Simulation summary

Compound	Space group	observed	Functional	Vibrational entropy at 50 K [J/(mol K)]	Vibrational entropy at 100 K [J/(mol K)]	Vibrational entropy at 200 K [J/(mol K)]	Vibrational entropy at 298 K [J/(mol K)]	Vibrational entropy at 600 K [J/(mol K)]	Vibrational entropy at 1000 K [J/(mol K)]
Ca2ZnN2	I4/mmm	-	r²SCAN	5.5	27.5	75.5	114.0	192.5	254.0
Sr3Mg2Cu2P4	P-3m1	-	r²SCAN	26	103	240	338	520	659
Hf2TiN	Immm	-	r²SCAN	10.4	36.4	80.0	112.0	175.6	225.2
rock-salt manganese monoxide (MnO)	Fm-3m	standard entropy 59.71 J/(mol K) (manganosite, 298 K)	r2SCAN+U	2.0	10.4	30.0	46.0	78.2	103.0
Na3As-type lithium phosphide (Li3P)	-	-	r²SCAN	2.8	15.6	50.0	80.4	142.8	192.4
Sr2CoRuO6	C2/m	-	r2SCAN+U	14	57	148	222	376	499
Hf2ZrC2	R-3m	-	r²SCAN	8.0	32.0	77.5	114.0	190.5	251.5
CsCl-type RuSi	Pm-3m	-	r²SCAN	1.6	9.6	30.0	46.4	79.0	104.0